rVV10 run on Sn3PbCl4I4 (P1) (remark: doubtful: it relaxed to a cell whose proportions differ from the given one's by over 8%) finished: formation energy = -1.07 eV per atom
r2SCAN+rVV10 run on monoclinic Cl₄F₂K₂Zr (C2/m) finished: formation energy = -2.76 eV per atom
PET-OMat-S (machine-learned potential) run on triclinic AcLaSeTe₃Tl₂ (P1) finished: formation energy = -1.23 eV per atom
PET-OMat-S (machine-learned potential) run on orthorhombic HfPV₂ (Cmcm) finished: formation energy = -0.78 eV per atom
SOGGA run on Ti6Co5Ir (Immm) (remark: doubtful: it includes the strain energy of another functional's geometry) finished: formation energy = -0.48 eV per atom
DFT-PBEsol run on orthorhombic C₂TaZr (Pmmn) finished: formation energy = -0.84 eV per atom
DFT (r2SCAN) run on perovskite CaO₃Os finished: formation energy = -1.96 eV per atom
DFT (r2SCAN) run on orthorhombic BiHo₂Ni₂ (Cmmm) finished: formation energy = -0.61 eV per atom
DFT (r2SCAN) run on CeYPdSe3 (Cmcm) finished: formation energy = -1.83 eV per atom
DFT (r2SCAN) run on monoclinic Mn₅O₁₂V₄ (C2/c) finished: formation energy = -2.33 eV per atom
rVV10 run on C8H6S2 (P21/c) finished: formation energy = -0.02 eV per atom
DFT (r2SCAN) run on RuSi2O6 (P42/mnm) finished: formation energy = -2.25 eV per atom
r2SCAN+rVV10 run on rhombohedral ClHINp (R3m) finished: formation energy = -1.56 eV per atom
r2SCAN-L run on BaPd2P2 (P4/mmm) finished: formation energy = -0.84 eV per atom
r2SCAN+rVV10 run on tetragonal Bi₂LaZn (P4/nmm) finished: formation energy = -0.61 eV per atom
DFT (r2SCAN) run on KTP-type NaO₅PTi finished: formation energy = -2.79 eV per atom